First-principles data

Q: What does Slack's formula on r²SCAN+rVV10's elastic constants give for AcI3 in P21/m?
A: The κ_lat at 300 K from Slack's equation is 0.4 W/(m K).